DFT results

Zr<sub>3</sub>Al<sub>5</sub>Sn<sub>2</sub>(010) surface in Cmmm, orthorhombic; r2SCAN; surface energy: 0.92 J/m^2
La<sub>2</sub>Co<sub>2</sub>O<sub>3</sub>Se<sub>2</sub>(100) surface in I4/mmm, tetragonal, thickness t = 4.0 Å; r2SCAN (remark: not the ground state; doubtful: it includes the strain energy of another functional's geometry); surface energy: 0.77 J/m^2
chalcopyrite CuAlS2 in I-42d, (110) surface; r2SCAN; surface energy: 0.64 J/m^2
W<sub>2</sub>CO<sub>2</sub>(10-13) surface in P-6m2, hexagonal; r2SCAN (remark: perhaps lowered by a distortion); surface energy: 3.09 J/m^2
KRh<sub>2</sub>P<sub>2</sub>(001) surface in I4/mmm, tetragonal, alternative termination; r2SCAN+rVV10; surface energy: 0.73 J/m^2
ThSiS(001) surface in I4/mmm, tetragonal; r2SCAN+rVV10; surface energy: 0.70 J/m^2
KNi4Se2 in Cmmm, (010) surface, another cut; PBE; surface energy: 0.49 J/m^2
NiPdSi in F-43m, (110) surface, 5.9 Å film; PBE; surface energy: 1.22 J/m^2
FeNiSi<sub>2</sub>(100) surface in P2<sub>1</sub>, monoclinic, NM calculation; r2SCAN; surface energy: 1.75 J/m^2
antifluorite magnesium plumbide(111) surface, thickness t = 8.0 Å; PW91 (remark: doubtful: it includes the strain energy of another functional's geometry); surface energy: 0.39 J/m^2
tetragonal silver thiogallate(110) surface, thickness t = 4.1 Å; PET-MAD-S 1.6 (machine-learned potential); surface energy: 0.40 J/m^2
LaLuGe(001) surface in P4/nmm, tetragonal; r2SCAN+rVV10; surface energy: 0.79 J/m^2
TiMoN2 in P-3m1, (10-10) surface, 9.8 Å film; PBE (remark: doubtful: it includes the strain energy of another functional's geometry); surface energy: 1.91 J/m^2
Na<sub>3</sub>Y<sub>8</sub>Ir<sub>9</sub>(001) surface in P4/mmm, tetragonal; r2SCAN+rVV10; surface energy: 0.24 J/m^2
PdNiGe2 in Pmn21, (100) surface, 3.6 Å film; PBE; surface energy: 1.01 J/m^2
CsCl-type ScRh(211) surface; r2SCAN; surface energy: 1.97 J/m^2